Computed values

When NaSr3LaTi5O15 (I-42m) is calculated with r²SCAN, the formation energy is -3.40 eV atom⁻¹.
We ran r²SCAN on Ti5Fe7Sb4 (P-43m) and found that its crystal density is 8.02 g cm⁻³, its E_compound − E_competing phases is 198 meV/atom, its cohesion energy is 4.27 eV atom⁻¹ and its total DOS at the Fermi energy is 0.44 per eV per atom.
When the HgI2 (001) [P4_2/nmc]/SnO2 (100) [P4_2/mnm] heterojunction is calculated with r²SCAN+rVV10 with HSE06 band edges, the VBO (HgI2 − SnO2) is 2.55 eV and the CBO (HgI2 − SnO2) is 1.47 eV.
When tetragonal La4YMg3 (No. 123) is calculated with r²SCAN, the computed energy band gap is 0.00 eV.
When cubic ScRhPdAl (No. 216) is calculated with r²SCAN, the ratio of absorption cross-section to particle volume for a small sphere suspended in water at wavelengths of 400 to 700 nm is 21 μm²/μm³ and the ratio of absorption cross-section to particle volume for a small sphere suspended in water at wavelengths of 700 to 1350 nm is 7.5 μm²/μm³.
When a (100)-oriented monoclinic Al2V4O9 surface (No. 15) (O termination above V2O2, from the bulk band edges) is calculated with r²SCAN+U, the surface ionization potential is 5.47 eV.
We ran r²SCAN on the Mössbauer signal from 121Sb nuclei in tetragonal LaCu2SbAs (No. 129) and found that its isomeric shift of Sb referred to InSb is 2.05 mm/s, its Sb Mössbauer quadrupole coupling constant e²qQ is -0.82 mm/s, its Sb-site Vzz is 1.87 ×10²¹ V/m² and its electric field gradient asymmetry η at the antimony nucleus is 0.00.
We ran r²SCAN on cubic Nb6AlTe (No. 200) and found that its square root of the per-axis mean-square displacement (MSD) of Nb at 298 K is 0.067 Å, its square root of the per-axis mean-square displacement (MSD) of Al at 298 K is 0.075 Å and its square root of the per-axis mean-square displacement (MSD) of Te at 298 K is 0.066 Å.
We ran r²SCAN on ZrPt5Sb (P4/mmm) and found that its Fermi-level density of states g(EF) in the presence of SOC is 0.48 per eV per atom.
When trigonal Pd25Ge9 (No. 147) is calculated with r²SCAN, the NN Pd–Ge separation is 2.45 Å and the Pd–Pd nearest-neighbor distance is 2.67 Å.
We ran r²SCAN on tetragonal TiNb2Au (No. 123) and found that its Fermi-level density of states g(EF) in the presence of SOC is 1.01 per eV per atom.
When monoclinic C8H4ClNO2Te (No. 14) is calculated with r²SCAN+rVV10, the computed spin-orbit-corrected direct band-gap energy is 1.00 eV.